Simulation summary

When Mg1 Se5 Sr1 Zn3 [P2$_{1}$3, No. 198] is calculated with r2SCAN+rVV10, the E$_{f}$ is -1.17 eV per atom.
We ran r2SCAN+U on B2 Co1 Li3 O6 [P$\bar{1}$, No. 2] and found that its number of 3d electrons per cobalt atom in filled states is 6.8, its DOS-weighted average of E − E$_{VBM}$ over occupied Co 3d states is -4.48 eV, its number of 2p electrons per boron atom in filled states is 1.0, its DOS-weighted average of E − E$_{VBM}$ over occupied B 2p states is -4.20 eV, its number of 2p electrons per oxygen atom in filled states is 5.1 and its DOS-weighted average of E − E$_{VBM}$ over occupied O 2p states is -2.64 eV.
We ran HSE06 hybrid DFT on Os1 V2 [P$\bar{3}$m1, No. 164] and found that its E$_{f}$ is -0.52 eV per atom.
When PdNi3Si4 [Amm2] (+1% biaxial strain in the (100) plane) is calculated with DFT (PBEsol), the DOS near E$_{F}$ (about ±0.2 eV) is 0.281 states/eV per atom, the E(ε) − E(0) is 1.530 meV per atom and the average in-plane stress (tensile positive) is 1.852 GPa.